[HSE06 hybrid DFT] Sc3In4Si2 in No. 189: volume of the conventional unit cell (9 atoms) = 189.8 Å³, volume per atom = 21.09 Å³
[GFN1-xTB (tight binding)] Zr3S in No. 182: volume of the conventional unit cell (8 atoms) = 233.7 Å³, volume per atom = 29.22 Å³
[DFT (PBEsol)] Zr6MoBi2 in P-62m: volume of the conventional unit cell = 198.9 Å³, number of atoms in the cell = 9
[r2SCAN meta-GGA] Rb4RuO4 in No. 12: volume of the conventional unit cell = 383.1 Å³, number of formula units Z = 2
[SevenNet-0 (machine-learned potential)] LiAlO2 (lithium aluminium oxide) in No. 166: volume of the conventional unit cell (hexagonal axes, 12 atoms) = 120.4 Å³
[r2SCAN meta-GGA] Ni7RhPd2 in C2: volume of the conventional unit cell = 238.0 Å³, number of formula units Z = 2
[MACE-MPA-0 (machine-learned potential)] IrPt in No. 59: volume of the conventional unit cell = 59.68 Å³, number of atoms in the cell = 4
[DFT (PBE)] Nb2IrB2 in Immm: volume of the conventional unit cell = 121.5 Å³, number of formula units Z = 2
[HSE06 hybrid DFT] Mg4SnZnO6 in No. 164: volume of the conventional unit cell (Z = 1) = 124.2 Å³
[rVV10] WTiMo2S8 in No. 187: volume of the conventional unit cell (Z = 1) = 225.5 Å³
[DFT (PBEsol)] PtV2Si2 in P4/mbm: volume of the conventional unit cell (10 atoms) = 132.3 Å³
[HSEsol] CuNi5Al2 in No. 139: volume of the conventional unit cell (16 atoms) = 172.7 Å³
[r2SCAN meta-GGA] Pb2GeBeTe4 in No. 65: volume of the conventional unit cell = 495.1 Å³, number of formula units Z = 2
[DFT (PBEsol)] Ga2B6N5P3 in No. 156: volume of the conventional unit cell = 150.9 Å³, number of atoms in the cell = 16, volume per atom = 9.430 Å³
[HSE06 hybrid DFT] LaZn3Ga in No. 107: volume of the conventional unit cell (Z = 2) = 199.2 Å³
[r²SCAN+rVV10] K2Cu2HfTe4 in No. 21: volume of the conventional unit cell (18 atoms) = 534.8 Å³, volume per atom = 29.71 Å³
[HSE06 hybrid DFT] Pb2MgF6 in No. 139: volume of the conventional unit cell = 247.5 Å³, number of formula units Z = 2
[SevenNet-l3i5 (machine-learned potential)] Eu (europium) in No. 194: volume of the conventional unit cell = 86.74 Å³, number of atoms in the cell = 2, volume per atom = 43.37 Å³
[optB88-vdW] KLi2BN2 in I4/mmm: volume of the conventional unit cell (Z = 2) = 143.1 Å³
[r2SCAN meta-GGA] Ni2Te in No. 164: volume of the conventional unit cell (6 atoms) = 106.0 Å³
[r2SCAN meta-GGA] LuV2Al20 in No. 227: volume of the conventional unit cell (Z = 8) = 2961 Å³
[DFT (PBEsol)] Hf8Al3Pb in P422: volume of the conventional unit cell = 245.6 Å³, number of formula units Z = 1, volume per atom = 20.47 Å³
[r²SCAN+D3(BJ)] MgO (magnesium monoxide): volume of the conventional unit cell (8 atoms) = 72.76 Å³, volume per atom = 9.095 Å³
[HISS] Ti3Pt4Si4 in Immm: volume of the conventional unit cell = 326.7 Å³, number of atoms in the cell = 22, volume per atom = 14.85 Å³
[HSE06 hybrid DFT] Ir4Sn3Pb5 in P-43m: volume of the conventional unit cell (12 atoms) = 276.1 Å³
[DFT-LDA] Zn2Br3I in P-6m2: volume of the conventional unit cell = 170.2 Å³, number of formula units Z = 1
[DFT (PBEsol)] HfTaTi2N4 in Pmmm: volume of the conventional unit cell (8 atoms) = 81.57 Å³
[AM05] Be4S3O in No. 215: volume of the conventional unit cell = 97.02 Å³, number of atoms in the cell = 8, volume per atom = 12.13 Å³
[DFT-LDA] BaCaBiBr in No. 166: volume of the conventional unit cell (hexagonal axes, Z = 6) = 873.2 Å³
[r²SCAN+rVV10] MgCu2HfTe4 in No. 121: volume of the conventional unit cell = 470.9 Å³, number of atoms in the cell = 16
[r²SCAN+rVV10] Cs2KSr2Cl7 in No. 139: volume of the conventional unit cell = 878.9 Å³, number of atoms in the cell = 24, volume per atom = 36.62 Å³
[r²SCAN+rVV10] HgTeCl in C2/m: volume of the conventional unit cell = 372.4 Å³, number of formula units Z = 4